DFT results

We ran r²SCAN on Ti4GeN2 (Cmcm) and found that its closest Ti–N contact distance is 2.06 angstrom and its closest Ti–Ge contact distance is 2.52 angstrom. When ordered CoAsTe0.75Se0.25 (R3) (in the unit cell of Ir4As4Te3Se) is calculated with r²SCAN (remark: doubtful), the electron effective mass m* is 0.61 mₑ. We ran r2SCAN+rVV10 on strontium silver bismuth antimonide (SrAg2BiSb) (P4/nmm) and found that its average interband contribution to Im(ε) in the 800–2500 nm range is 13. We ran r2SCAN+rVV10 with HSE06 band edges on P21/m ZrS3(001) on F-43m AlSb(110) and found that its hole barrier from ZrS3 into AlSb is -0.64 eV and its electron barrier from AlSb into ZrS3 is -0.23 eV. When the Mn-Al compound Mn2Al3 (P4132) (temp. 300 K) is calculated with r²SCAN, the cubic anharmonic force as a percentage of the harmonic force at classical thermal displacements is 15, the percent of heat-carrying phonon scattering due to four-phonon processes is 3 and the percentage contribution of tunneling to thermal conductivity is 8. We ran r2SCAN+D3(BJ) on hafnium niobium sulfide (Hf3NbS8) (R-3m) and found that its enthalpy of formation is -1.7 eV per atom. When La2GaGe2 (C2/m) is calculated with r²SCAN, the electric field gradient V_zz at Ga is -4.73 ×10²¹ V/m², the EFG asymmetry parameter η at the Ga site is 0.35, the Ga quadrupolar coupling magnitude is 19.5 MHz and the highest ν_NQR(Ga) is 9.97 MHz. When S vacancy in ZrP2S6 (P42/m) (site 4j at 0.18 0.84 0, in the growth that favours it most) is calculated with r2SCAN with HSE06 band edges (remark: From another starting structure this defect rearranged the whole cell, so a lower form exists, its energies are upper limits, and its levels may be wrong), the ΔE_f(q = +2) with the Fermi energy at the VBM is 0.30 eV, the ΔE_f(q = +1) with the Fermi energy at the VBM is 0.28 eV, the ΔE_f(q = 0) with the Fermi energy at the VBM is 0.68 eV, the ΔE_f(q = -1) with the Fermi energy at the VBM is 3.46 eV and the ΔE_f(q = -2) with the Fermi energy at the VBM is 6.04 eV. When cesium thallium ytterbium fluoride (Cs2TlYbF6) (Fm-3m) is calculated with r²SCAN, the Bader volume averaged over Cs sites is 37.8 Å³, the Bader volume averaged over Tl sites is 27.4 Å³, the Bader volume averaged over Yb sites is 11.9 Å³ and the Bader volume averaged over F sites is 17.5 Å³. We ran r2SCAN+U on calcium vanadium oxide (CaVO3) (P-1) (remark: has imaginary modes; may be too low, without LO-TO splitting) and found that its high-frequency edge of the phonon DOS is 795 1/cm. We ran r²SCAN on the La-Pd-Ga compound La2Pd4Ga3 (Cmce) and found that its Ga 4s PDOS per atom integrated over occupied states is 1.2, its E_F-referenced center of mass of the occupied Ga 4s partial DOS is -6.62 eV, its Ga 4p PDOS per atom integrated over occupied states is 2.1 and its E_F-referenced center of mass of the occupied Ga 4p partial DOS is -2.82 eV. We ran HSE on a defect pair of a Ga-on-Si substitution and an Al-on-Si substitution (Ga_{Si}–Al_{Si}) in quartz (SiO2) (P3221) (remark: the host may rearrange around Al_Si–Ga_Si(+1)) and found that its pairing energy for Fermi energy at the valence band edge (positive = bound) is 0.60 eV.